compound; symmetry; theory; result
cubic Ca2Sn; Fm-3m; r²SCAN; "average QTAIM charge of Ca 1.35 e; average QTAIM charge of Sn -2.70 e"
C10H16Li4N2O10; P-1; r²SCAN+rVV10; "average QTAIM charge of Li 0.90 e; average QTAIM charge of C 0.89 e; average QTAIM charge of O -1.33 e; average QTAIM charge of N -1.11 e; average QTAIM charge of H 0.19 e"
HfFe₄In; No. 216; r²SCAN; "average QTAIM charge of Hf 1.41 e; average QTAIM charge of Fe -0.36 e; average QTAIM charge of In 0.02 e"
RbNaAl₂Si₂; No. 99; r²SCAN; "average QTAIM charge of Rb 0.70 e; average QTAIM charge of Na 0.81 e; average QTAIM charge of Al 1.72 e; average QTAIM charge of Si -2.48 e"
BiAl₂S₄; No. 126; r²SCAN; "average QTAIM charge of Bi 1.02 e; average QTAIM charge of Al 2.34 e; average QTAIM charge of S -1.43 e"
C4H3BF2LiNO4; Pnma; r²SCAN+rVV10; average QTAIM charge of F -0.86 e
Y6Pd2Ag; Immm; r²SCAN; "average QTAIM charge of Y 1.13 e; average QTAIM charge of Pd -2.18 e; average QTAIM charge of Ag -2.41 e"
weberite-type Ag₂Te₂O₇; -; r²SCAN; "average QTAIM charge of Ag 0.78 e; average QTAIM charge of Te 3.41 e; average QTAIM charge of O -1.20 e"
Mn₂Ni₅Ge; No. 55; r²SCAN; "average QTAIM charge of Mn 0.70 e; average QTAIM charge of Ni -0.26 e; average QTAIM charge of Ge -0.08 e"
strontium ye'elimite (Sr₄Al₆O₁₂(SO₄)); No. 217; r²SCAN; "average QTAIM charge of Sr 1.68 e; average QTAIM charge of Al 2.57 e; average QTAIM charge of S 4.10 e; average QTAIM charge of O -1.64 e"
Zr₅Fe₄Au; No. 123; r²SCAN; "average QTAIM charge of Zr 1.27 e; average QTAIM charge of Fe -1.23 e; average QTAIM charge of Au -1.44 e"
AgIn₂Te₄; No. 82; r²SCAN+rVV10; "average QTAIM charge of Ag 0.11 e; average QTAIM charge of In 0.78 e; average QTAIM charge of Te -0.41 e"